Computed values

r2SCAN run on HfFeGa5 [P4/mmm] finished: Ga 4p orbital occupancy per atom = 2.1, centre of gravity of the occupied Ga 4p states with respect to the Fermi energy = -4.34 eV
r2SCAN run on Ca2Pt8P [Amm2] finished: Pt 5d orbital occupancy per atom = 9.0, centre of gravity of the occupied Pt 5d states with respect to the Fermi energy = -3.31 eV, P 3p orbital occupancy per atom = 3.5, centre of gravity of the occupied P 3p states with respect to the Fermi energy = -5.65 eV
r2SCAN run on beta-Ga2Se3 [Cc] finished: Ga 4s orbital occupancy per atom = 1.0, occupied Ga 4s band center relative to the valence band maximum = -7.22 eV, Ga 4p orbital occupancy per atom = 1.7, Se 4p orbital occupancy per atom = 4.4, occupied Se 4p band center relative to the valence band maximum = -2.63 eV
r2SCAN run on YU3P4 [Cmmm] finished: Y 4d orbital occupancy per atom = 1.9, U 6d orbital occupancy per atom = 2.6, U 5f orbital occupancy per atom = 2.9, centre of gravity of the occupied U 5f states with respect to the Fermi energy = -0.62 eV, P 3p orbital occupancy per atom = 3.6, centre of gravity of the occupied P 3p states with respect to the Fermi energy = -2.80 eV
r2SCAN run on SrHfO3 [R-3] finished: Hf 5d orbital occupancy per atom = 1.7, occupied Hf 5d band center relative to the valence band maximum = -2.48 eV, O 2p orbital occupancy per atom = 5.1, occupied O 2p band center relative to the valence band maximum = -1.49 eV
r2SCAN+rVV10 run on Sr2GaO3Br [P4/nmm] finished: Br 4p orbital occupancy per atom = 5.7, occupied Br 4p band center relative to the valence band maximum = -1.84 eV
r2SCAN run on AlRhO2 [P6_3/mmc] finished: Al 3p orbital occupancy per atom = 0.6, centre of gravity of the occupied Al 3p states with respect to the Fermi energy = -6.01 eV, Rh 4d orbital occupancy per atom = 7.9, centre of gravity of the occupied Rh 4d states with respect to the Fermi energy = -2.05 eV, O 2p orbital occupancy per atom = 5.1, centre of gravity of the occupied O 2p states with respect to the Fermi energy = -5.05 eV
r2SCAN run on La6MgGa2 [Immm] finished: Ga 4p orbital occupancy per atom = 2.2, centre of gravity of the occupied Ga 4p states with respect to the Fermi energy = -1.22 eV